Calculated properties

- Mg2 Nb1 Pd3 (P4/mmm), biaxial ε_∥ = +2%, (100) plane: MACE-MPA-0 (machine-learned potential) frequency of the lowest Γ-point optical mode (negative values denote imaginary frequencies) 68.03 cm-1
- HfGa2 (Cmmm): r2SCAN meta-GGA ω_p 4.33 eV, √⟨v_F²⟩ 6.76 ×10⁵ m/s, figure of merit ρ_0λ 18.7 ×10⁻¹⁶ Ω m², smallest principal plasma frequency 3.58 eV, Drude plasma energy (maximum over directions) 4.76 eV, ρ_0λ along the best axis 14.4 ×10⁻¹⁶ Ω m²
- CaAgGeSi2 (I4mm): HSE06 hybrid DFT (remark: doubtful: it includes the strain energy of another functional's geometry) formation energy per atom -0.08 eV per atom
- Ag1 Ga1 Mn2 Se4 (I4̄2m), in the AgZn₂GaSe₄ lattice: mTASK maximum local spin moment 4.608 Bohr magnetons
- Ni1 Pt1 Ru2 (Pmm2): r2SCAN meta-GGA formation energy per atom 0.02 eV per atom
- cobalt(II) telluride (P4/nmm), two-dimensional crystal, 3-layer stack: r2SCAN meta-GGA DOS near E_F (about ±0.2 eV) 0.912 states/eV per atom
- pyrite-type GeN₂, temp. 600 K: r2SCAN meta-GGA 50% quantile of the κ_L-weighted phonon frequency distribution 109 cm-1, 90% quantile of the κ_L-weighted phonon frequency distribution 316 cm-1
- Ba1 Ga1 Rh2 Sn1 (I4mm): r2SCAN meta-GGA ε″ (interband, 0.5 eV) 29, ε″ (interband, 0.75 eV) 22, ε″ (interband, 1 eV) 22, ε″ (interband, 1.25 eV) 27, ε″ (interband, 1.5 eV) 22, ε″ (interband, 2 eV) 16
- F6 Nb1 Sn1 (Cmce): r2SCAN+rVV10 magnetization M 0.00 μB per atom
- Ac1 O6 Pt1 Pu1 (P3̄1c): r2SCAN meta-GGA electron mass m* in the basal (ab) plane 23 m0, c-axis electron effective mass 48 m0
- Ra2ZnF6 (I4/mmm): r2SCAN meta-GGA mean Bader effective charge Q_B of Ra 1.76 e, mean Bader effective charge Q_B of Zn 1.49 e, mean Bader effective charge Q_B of F -0.83 e
- B2 PdCu (Pm-3m), -0.5% biaxial strain in the (111) plane: HSE06 hybrid DFT frequency of the lowest Γ-point optical mode (negative values denote imaginary frequencies) 205.7 cm-1
- As3 K6 Nb1 O1 (P2₁3), neutral As-site vacancy (V_As), arsenic-rich environment: r2SCAN+rVV10 formation enthalpy 3.53 eV
- LaY3 (R-3m): r2SCAN meta-GGA G 22.2 GPa, Young's modulus E 54.9 GPa, Poisson coefficient 0.24, mass density 4.81 g/cm3, bulk modulus 35.1 GPa, universal elastic anisotropy (A_U) 0.29
- Br6 Ni1 Sn1 (P3̄1c): r2SCAN+rVV10 Λ_50 at 300 K (phonon BTE, r2SCAN) 26.7 nm, four-phonon scattering rate of heat-carrying phonons normalized to their total rate at 300 K (Boltzmann equation, r2SCAN functional) 7.6 %
- K1 Na1 Nd1 O5 Ta1 (P4/nmm): GW (G₀W₀@r2SCAN) (remark: 4f levels left out) calculated direct gap E_g^dir 5.76 eV, QP weight at the VBM 0.77, quasiparticle residue at the bottom of the conduction band 0.84, bandgap calculated with spin–orbit coupling (SOC) 5.76 eV, calculated minimum direct band gap with spin-orbit coupling 5.76 eV